Calculations on tetragonal Al7Eu2Zn [No. 99] with DFT (r2SCAN) yield an energy above hull of 0.0 meV/atom, a cohesive energy of 3.45 eV/atom, a states at Fermi level of 0.25 per eV per atom, an unenhanced Sommerfeld coefficient of 5.9 mJ/(mol K²) and a density of 4.54 g/cm³. With DFT (r2SCAN), we obtain for rhombohedral InNSc2 [No. 166] an energy above hull of 44 meV/atom, a cohesive energy of 5.14 eV/atom, a states at Fermi level of 0.51 per eV per atom, an unenhanced Sommerfeld coefficient of 4.80 mJ/(mol K²) and a density of 5.31 g/cm³. With DFT (r2SCAN), we obtain for BaBi2O5 [Cmcm] an energy above hull of 79 meV/atom, a cohesive energy of 4.19 eV/atom, a states at Fermi level of 0.06 per eV per atom, an unenhanced Sommerfeld coefficient of 1.04 mJ/(mol K²), a density of 7.46 g/cm³ and a formation energy with spin-orbit coupling of -1.466 eV/atom. With DFT (r2SCAN), we obtain for orthorhombic Fe2GaNi5 [No. 69] an energy above hull of 30 meV/atom, a cohesive energy of 4.60 eV/atom, a states at Fermi level of 0.61 per eV per atom, an unenhanced Sommerfeld coefficient of 11.60 mJ/(mol K²) and a density of 8.82 g/cm³. With DFT (r2SCAN), we obtain for tetragonal BaIn8Mg4 [No. 139] an energy above hull of 37 meV/atom, a cohesive energy of 2.40 eV/atom, a states at Fermi level of 0.38 per eV per atom, an unenhanced Sommerfeld coefficient of 11.4 mJ/(mol K²) and a density of 5.73 g/cm³. Calculations on Sc3Pd2Ga9 [Immm] with DFT (r2SCAN) yield an energy above hull of 7 meV/atom, a cohesive energy of 3.88 eV/atom, a states at Fermi level of 0.22 per eV per atom, an unenhanced Sommerfeld coefficient of 7.1 mJ/(mol K²) and a density of 6.93 g/cm³. With DFT (r2SCAN), we obtain for orthorhombic B4CeRe [No. 55] an energy above hull of 0.0 meV/atom, a cohesive energy of 6.66 eV/atom, a states at Fermi level of 0.32 per eV per atom, an unenhanced Sommerfeld coefficient of 4.56 mJ/(mol K²), a density of 9.58 g/cm³ and a formation energy with spin-orbit coupling of -0.603 eV/atom. With DFT (r2SCAN), we obtain for orthorhombic Co2NiPt [No. 51] an energy above hull of 44 meV/atom, a cohesive energy of 5.02 eV/atom, a states at Fermi level of 0.75 per eV per atom, an unenhanced Sommerfeld coefficient of 7.04 mJ/(mol K²), a density of 12.88 g/cm³ and a formation energy with spin-orbit coupling of -0.069 eV/atom. With DFT (r2SCAN), we obtain for tetragonal AlRhSc2 [No. 123] an energy above hull of 30 meV/atom, a cohesive energy of 5.04 eV/atom, a states at Fermi level of 0.55 per eV per atom, an unenhanced Sommerfeld coefficient of 5.20 mJ/(mol K²) and a density of 5.08 g/cm³. Calculations on monoclinic Pb6Se5 [No. 12] with r2SCAN+rVV10 yield an energy above hull of 110 meV/atom, a cohesive energy of 3.42 eV/atom, a states at Fermi level of 0.08 per eV per atom, an unenhanced Sommerfeld coefficient of 2.1 mJ/(mol K²), a density of 8.28 g/cm³ and a formation energy with spin-orbit coupling of -0.414 eV/atom. Calculations on monoclinic Mn24Ni5 [No. 5] with DFT (r2SCAN) yield an energy above hull of 149 meV/atom, a cohesive energy of 3.43 eV/atom, a states at Fermi level of 0.62 per eV per atom, an unenhanced Sommerfeld coefficient of 42.3 mJ/(mol K²) and a density of 6.91 g/cm³. With r2SCAN+rVV10, we obtain for tetragonal CaSbSc [No. 139] an energy above hull of 0.0 meV/atom, a cohesive energy of 4.08 eV/atom, a states at Fermi level of 0.49 per eV per atom, an unenhanced Sommerfeld coefficient of 3.42 mJ/(mol K²), a density of 4.19 g/cm³ and a formation energy with spin-orbit coupling of -1.006 eV/atom.